DFT-PBEsol predicts that La2PtAl3 (R-3m) has a volume of the conventional unit cell (hexagonal axes) of 370.3 Å³, a number of atoms in the cell of 18 and a volume per atom of 20.57 Å³.
DFT-PBEsol predicts that TiSn<sub>3</sub>O<sub>8</sub> (titanium tin oxide) (C222) has a volume of the conventional unit cell of 326.9 Å³, a number of formula units Z of 2 and a volume per atom of 13.62 Å³.
DFT-r2SCAN predicts that MoPd<sub>3</sub> intermetallic (R-3m) has a volume of the conventional unit cell (hexagonal axes) of 179.8 Å³ and a number of formula units Z of 3.
DFT-r2SCAN predicts that Rh<sub>2</sub>InTe (rhodium indium telluride) (P2<sub>1</sub>/c) has a volume of the conventional unit cell of 302.2 Å³ and a number of atoms in the cell of 16.
DFT-r2SCAN gives Ti4ZnBi (Cmmm) a volume of the conventional unit cell (12 atoms) of 214.6 Å³.
rev-vdW-DF2 gives SbTe<sub>2</sub> (P-3m1) a volume of the conventional unit cell (3 atoms) of 94.78 Å³ and a volume per atom of 31.59 Å³.
DFT-HSE06 predicts that η-Mn3N2 (I4/mmm) has a volume of the conventional unit cell of 112.7 Å³ and a number of formula units Z of 2.
DFT-PBEsol gives CaCd<sub>5</sub>O<sub>6</sub> (calcium cadmium oxide) (P-62m) a volume of the conventional unit cell (Z = 1) of 183.3 Å³ and a volume per atom of 15.28 Å³.
MACE-MPA-0 (machine-learned potential) gives orthorhombic nickel monogermanide a volume of the conventional unit cell of 109.7 Å³ and a number of atoms in the cell of 8.
SevenNet-l3i5 (machine-learned potential) predicts that Ti<sub>2</sub>FePt intermetallic (P4/mmm) (remark: doubtful: it relaxed to a cell whose proportions differ from the given one's by over 8%) has a volume of the conventional unit cell (4 atoms) of 57.49 Å³.
DFT-r2SCAN predicts that CaNiAs (calcium nickel arsenide) (P-6m2) has a volume of the conventional unit cell of 57.93 Å³ and a number of formula units Z of 1.
PET-OMat-S (machine-learned potential) predicts that W<sub>3</sub>Ag intermetallic (Immm) has a volume of the conventional unit cell (8 atoms) of 131.8 Å³.
DFT-PBEsol predicts that In<sub>3</sub>GaO<sub>6</sub> (indium gallium oxide) (R3) has a volume of the conventional unit cell (hexagonal axes) of 357.3 Å³, a number of formula units Z of 3 and a volume per atom of 11.91 Å³.
DFT-PBEsol predicts that Hf2Mn3Ru (R-3m) has a volume of the conventional unit cell (hexagonal axes) of 254.8 Å³ and a number of formula units Z of 3.
DFT-r2SCAN predicts that EuZr3C2N2 (R-3m) has a volume of the conventional unit cell (hexagonal axes, 24 atoms) of 323.3 Å³ and a volume per atom of 13.47 Å³.
DFT-r2SCAN predicts that CsNb<sub>3</sub>Sn<sub>5</sub> intermetallic (P6/mmm) has a volume of the conventional unit cell of 279.2 Å³, a number of formula units Z of 1 and a volume per atom of 31.02 Å³.
r2SCAN+SOC predicts that MgCd<sub>2</sub>S<sub>2</sub>Se (Imm2) has a volume of the conventional unit cell of 306.9 Å³ and a number of atoms in the cell of 12.
BEEF-vdW predicts that InGa<sub>3</sub>Sb<sub>3</sub>As (P3m1) has a volume of the conventional unit cell (8 atoms) of 245.6 Å³.
DFT-PBEsol gives YAuGe (yttrium gold germanide) (P6<sub>3</sub>mc) a volume of the conventional unit cell of 121.7 Å³ and a number of formula units Z of 2.
DFT-r2SCAN gives Zn2CrN3 (Cmc21) a volume of the conventional unit cell (24 atoms) of 271.4 Å³.
r2SCAN+U predicts that Rb<sub>3</sub>CoFe<sub>3</sub>O<sub>8</sub> (rubidium cobalt iron oxide) (P1) has a volume of the conventional unit cell of 265.1 Å³ and a number of atoms in the cell of 15.
DFT-HSE06 gives FeNi<sub>2</sub>CuN (iron nickel copper nitride) (P4/mmm) (remark: doubtful) a volume of the conventional unit cell (5 atoms) of 55.26 Å³.
PET-OMAD-S (machine-learned potential) predicts that TaNbP2 (Pm) has a volume of the conventional unit cell of 59.78 Å³ and a number of formula units Z of 1.
PBE0 gives chalcopyrite zinc silicon diphosphide a volume of the conventional unit cell of 304.8 Å³ and a number of atoms in the cell of 16.
DFT-PBE gives YNb<sub>3</sub>O<sub>6</sub> (yttrium niobium oxide) (P6<sub>3</sub>22) a volume of the conventional unit cell of 263.0 Å³ and a number of formula units Z of 2.
DFT-r2SCAN predicts that Ba<sub>4</sub>PaPu<sub>3</sub>O<sub>12</sub> (barium protactinium plutonium oxide) (C2/m) has a volume of the conventional unit cell (40 atoms) of 688.4 Å³ and a volume per atom of 17.21 Å³.
PET-MAD-S 1.6 (machine-learned potential) predicts that InAlS<sub>2</sub> (indium aluminum sulfide) (I4/mcm) has a volume of the conventional unit cell of 367.7 Å³ and a number of formula units Z of 4.
mBEEF predicts that Zr2InN (R3m) has a volume of the conventional unit cell (hexagonal axes) of 207.5 Å³ and a number of atoms in the cell of 12.
PET-OMATPES (a learned potential that was trained on r2SCAN), at its own relaxed structure and not DFT's gives YFe<sub>3</sub> intermetallic (R-3m) a volume of the conventional unit cell (hexagonal axes) of 565.6 Å³ and a number of formula units Z of 9.
DFT-r2SCAN gives MgPtAs (magnesium platinum arsenide) (F-43m) a volume of the conventional unit cell (Z = 4) of 222.5 Å³ and a volume per atom of 18.54 Å³.
r2SCANh predicts that KAgC<sub>2</sub>O<sub>5</sub> (P-1) has a volume of the conventional unit cell (Z = 2) of 233.6 Å³ and a volume per atom of 12.98 Å³.
PET-OMAD-S (machine-learned potential) predicts that AgPd<sub>6</sub>AuSn<sub>4</sub> intermetallic (C2/m) has a volume of the conventional unit cell (Z = 2) of 404.7 Å³ and a volume per atom of 16.86 Å³.